Within r2SCAN+rVV10 and r2SCAN, trigonal C$_{7}$H$_{3}$N$_{2}$NaO$_{6}$ (No. 152) is found to have a wavenumber ν̃ of the most intense IR line of 1641 cm⁻¹, an I$_{IR}$ of the strongest band of 597 km/mol, an IR intensity summed over all modes of 5386 km/mol and a highest longitudinal-optic (LO) polar mode frequency of 3246 cm⁻¹. CoB2O4 (C2/c) was studied in r2SCAN+U and HSE06, where its wavenumber ν̃ of the most intense IR line equals 1011 cm⁻¹, its I$_{IR}$ of the strongest band equals 1815 km/mol, its IR intensity summed over all modes equals 6344 km/mol and its highest longitudinal-optic (LO) polar mode frequency equals 1255 cm⁻¹. Within r2SCAN+rVV10 and r2SCAN, Ag2MgTiSe4 (I-4) is found to have a wavenumber ν̃ of the most intense IR line of 326 cm⁻¹, an I$_{IR}$ of the strongest band of 822 km/mol, an IR intensity summed over all modes of 2101 km/mol and a highest longitudinal-optic (LO) polar mode frequency of 349 cm⁻¹. Within r2SCAN+rVV10 and r2SCAN, Cu2WS4 (P-42m) is found to have a wavenumber ν̃ of the most intense IR line of 445 cm⁻¹, an I$_{IR}$ of the strongest band of 414 km/mol, an IR intensity summed over all modes of 500 km/mol and a highest longitudinal-optic (LO) polar mode frequency of 456 cm⁻¹. benitoite-type BaSi$_{4}$O$_{9}$ was studied in r²SCAN, where its wavenumber ν̃ of the most intense IR line equals 998 cm⁻¹, its I$_{IR}$ of the strongest band equals 2399 km/mol, its IR intensity summed over all modes equals 11383 km/mol and its highest longitudinal-optic (LO) polar mode frequency equals 1139 cm⁻¹. Within r²SCAN, tetragonal Na$_{2}$LiBe$_{2}$F$_{7}$ (No. 113) is found to have a wavenumber ν̃ of the most intense IR line of 929 cm⁻¹, an I$_{IR}$ of the strongest band of 821 km/mol, an IR intensity summed over all modes of 3601 km/mol and a highest longitudinal-optic (LO) polar mode frequency of 1026 cm⁻¹. BaCrF4 (I4/mcm) was studied in r2SCAN+U and HSE06, where its wavenumber ν̃ of the most intense IR line equals 468 cm⁻¹, its I$_{IR}$ of the strongest band equals 414 km/mol, its IR intensity summed over all modes equals 1364 km/mol and its highest longitudinal-optic (LO) polar mode frequency equals 565 cm⁻¹. Within r2SCAN+rVV10 and r2SCAN, tetragonal Ba$_{2}$Sr$_{2}$Bi$_{2}$Se (No. 139) is found to have a wavenumber ν̃ of the most intense IR line of 54 cm⁻¹, an I$_{IR}$ of the strongest band of 332 km/mol, an IR intensity summed over all modes of 1368 km/mol and a highest longitudinal-optic (LO) polar mode frequency of 266 cm⁻¹. tetragonal Mg$_{2}$FeF$_{6}$ (No. 136) was studied in r2SCAN+U and HSE06, where its wavenumber ν̃ of the most intense IR line equals 460 cm⁻¹, its I$_{IR}$ of the strongest band equals 848 km/mol, its IR intensity summed over all modes equals 2352 km/mol and its highest longitudinal-optic (LO) polar mode frequency equals 600 cm⁻¹. Within r²SCAN, hexagonal SrZnOTe (No. 186) is found to have a wavenumber ν̃ of the most intense IR line of 288 cm⁻¹, an I$_{IR}$ of the strongest band of 736 km/mol, an IR intensity summed over all modes of 1628 km/mol and a highest longitudinal-optic (LO) polar mode frequency of 583 cm⁻¹. Within r2SCAN+U and HSE06, orthorhombic InMoO$_{4}$ (No. 65) is found to have a wavenumber ν̃ of the most intense IR line of 549 cm⁻¹, an I$_{IR}$ of the strongest band of 2634 km/mol, an IR intensity summed over all modes of 8629 km/mol and a highest longitudinal-optic (LO) polar mode frequency of 856 cm⁻¹. triclinic Gd$_{3}$Lu$_{5}$O$_{12}$ (No. 1) was studied in r2SCAN and HSE06, where its wavenumber ν̃ of the most intense IR line equals 279 cm⁻¹, its I$_{IR}$ of the strongest band equals 2125 km/mol, its IR intensity summed over all modes equals 15409 km/mol and its highest longitudinal-optic (LO) polar mode frequency equals 614 cm⁻¹.